Calculated properties

crystal & symmetry & method & result \\
\hline
NaCaP & Pnma & r²SCAN+rVV10 & unit cell volume (Z = 4) 270.6 Å³ \\
tetragonal ordered LiIn$_{0.5}$Al$_{0.5}$Se$_2$ & I$\bar{4}$, No. 82 & DFT-PBEsol & volume of the unit cell (16 atoms) 389.0 Å³ \\
tiemannite (mercury selenide) & - & DFT (LDA) & unit cell volume (Z = 4) 226.8 Å³ \\
Cd6Te5Se & Cm & r²SCAN0 & conventional cell volume 808.5 Å³; number of formula units Z 2; volume per atom 33.69 Å³ \\
rhombohedral SnPb$_4$Se$_5$ & R$\bar{3}$m, No. 166 & DFT-PBEsol & unit cell volume (hexagonal axes) 839.6 Å³; number of atoms in the cell 30 \\
monoclinic Bi$_4$Se$_5$ & C2/m, No. 12 & r²SCAN+rVV10 & cell volume V (Z = 10) 2673 Å³ \\
Cs4HF2Br & Pmmm & PET-MAD-S 1.6 (machine-learned potential) & conventional cell volume 274.5 Å³; number of atoms in the cell 8 \\
hexagonal Ga$_3$CoSc$_3$Ge$_2$ & P$\bar{6}$2m, No. 189 & HSE12s & unit cell volume (9 atoms) 150.0 Å³ \\
ScZnSn & Cmcm & DFT-r2SCAN & unit cell volume 237.7 Å³; number of atoms in the cell 12; volume per atom 19.81 Å³ \\
orthorhombic TiTe (titanium monotelluride) & Pnma, No. 62 & DFT-r2SCAN & unit cell volume 182.9 Å³; number of formula units Z 4; volume per atom 22.86 Å³ \\
monoclinic HgAg$_2$GeSe$_3$Te & Cm, No. 8 & DFT-PBEsol & unit cell volume 432.4 Å³; number of formula units Z 2 \\
hexagonal CoB (cobalt monoboride) & P6$_3$/mmc, No. 194 & DFT-r2SCAN & volume of the conventional unit cell 32.05 Å³; number of atoms in the cell 4; volume per atom 8.013 Å³ \\
monoclinic NbYSe$_4$ & C2/c, No. 15 & DFT-r2SCAN & unit cell volume 598.0 Å³; number of formula units Z 4; volume per atom 24.92 Å³ \\
WNiGa & Cmmm & DFT-PBEsol & unit cell volume 160.6 Å³; number of formula units Z 4 \\
rhombohedral SnSi$_6$C$_2$Ge$_5$ & R3m, No. 160 & GFN1-xTB (tight binding) & cell volume V (hexagonal axes) 840.5 Å³; number of formula units Z 3; volume per atom 20.01 Å³ \\
monoclinic Nb$_3$C$_3$Sb & P2$_1$/m, No. 11 & DFT-r2SCAN & conventional cell volume 994.0 Å³; number of formula units Z 10; volume per atom 14.20 Å³ \\